r²SCAN run on Sr4RhNbO8 in Cmmm finished: formation energy relative to the convex hull = 0.0 meV atom⁻¹, cohesive energy = 5.78 eV per atom, density = 5.69 g cm⁻³
r²SCAN run on Ga2Al2N3P in P3m1, +0.8% biaxial strain in the (0001) plane (remark: without LO-TO splitting) finished: highest-frequency Γ mode without LO–TO splitting = 742 1/cm
r²SCAN run on Zr5Co4Ru in P4/mmm finished: formation enthalpy = -0.4 eV per atom
r²SCAN run on Ti3MoZn2 in P4/mmm finished: zz component of the Mo electric-field-gradient tensor in its principal axis system = 8.53 ×10²¹ V/m², Mo-site field-gradient asymmetry parameter = 0.01, absolute value of the nuclear quadrupole coupling constant of molybdenum = 4.54 MHz, highest NQR transition frequency for Mo = 1.36 MHz, zz component of the Zn electric-field-gradient tensor in its principal axis system = -1.21 ×10²¹ V/m², Zn-site field-gradient asymmetry parameter = 0.60
r²SCAN run on RbLiU2S5 in I4/mcm, at 300 K finished: frequency at which the normalised accumulated lattice thermal conductivity reaches 50% = 37 1/cm, frequency at which the normalised accumulated lattice thermal conductivity reaches 90% = 136 1/cm
r²SCAN+rVV10 run on Zn2SiTe4 in I-42m, at 300 K finished: κ_L = 5.4 W/mK, phonon thermal conductivity of the isotopically pure crystal = 5.5 W/mK, κ_L at 100 nm grain size = 2.8 W/mK, phononic thermal diffusivity = 4.1 mm²/s, C_V = 1.31 MJ/(m³ K), C_v-weighted anharmonic phonon linewidth as % of frequency = 0.96
r²SCAN+rVV10 run on ZrSi2(001) [Cmcm]/Gd2O3(110) [Ia-3] junction (remark: this method failed a lab check: work of separation) finished: interfacial work of separation = 1.46 J/m2
LDA run on TaRu2Cu in I-4m2, on the lattice of TaRu2Pt finished: magnetization M = 0.0 μB per atom